Simulation summary

At the r²SCAN level, B2CN2 (P3m1) shows a volume of the conventional unit cell (30 atoms) of 175.2 Å³.
According to r²SCAN, YTaGe (P4/nmm) has a volume of the conventional unit cell of 126.4 Å³, a number of atoms in the cell of 6 and a volume per atom of 21.07 Å³.
According to r²SCAN, CuAgHgI4 (I-4) has a volume of the conventional unit cell (14 atoms) of 501.4 Å³.
According to SevenNet-l3i5 (machine-learned potential), Ti2VO4 (Fdd2) (remark: doubtful: it relaxed to a cell whose proportions differ from the given one's by over 8%) has a volume of the conventional unit cell (Z = 8) of 583.2 Å³.
According to PET-OMAD-S (machine-learned potential), ScTaPb3Ge (C2) has a volume of the conventional unit cell (Z = 2) of 265.5 Å³.
According to PBEsol, HfZr2NbO8 (Cmm2) has a volume of the conventional unit cell of 297.4 Å³ and a number of atoms in the cell of 24.
According to HSE06, Nb6C (P-31m) has a volume of the conventional unit cell of 116.7 Å³ and a number of atoms in the cell of 7.
According to r²SCAN, t-lanthanum vanadate has a volume of the conventional unit cell of 364.6 Å³ and a number of atoms in the cell of 24.
At the PET-OMAD-S (machine-learned potential) level, ZrNbGa (I4/mmm) shows a volume of the conventional unit cell (Z = 4) of 222.1 Å³.
At the r²SCAN level, orthorhombic copper germanium selenide (Imm2) shows a volume of the conventional unit cell (12 atoms) of 258.9 Å³ and a volume per atom of 21.58 Å³.
At the PBEsol level, Al2B5N6P (R3m) shows a volume of the conventional unit cell (hexagonal axes) of 334.0 Å³, a number of atoms in the cell of 42 and a volume per atom of 7.951 Å³.
At the LDA level, MgSn3O4 (Amm2) shows a volume of the conventional unit cell of 264.7 Å³ and a number of atoms in the cell of 16.
According to HSE06, Cu2BeSiTe4 (I-4) has a volume of the conventional unit cell (Z = 2) of 402.6 Å³.
According to r²SCAN, Y2ScInO (P4/mmm) has a volume of the conventional unit cell (5 atoms) of 102.0 Å³.
According to HSE06, ScSbO4 (I-4m2) has a volume of the conventional unit cell of 158.6 Å³, a number of formula units Z of 2 and a volume per atom of 13.22 Å³.
According to PBE+D3(BJ), AlB6N6Sb (Fmm2) has a volume of the conventional unit cell of 637.4 Å³ and a number of formula units Z of 4.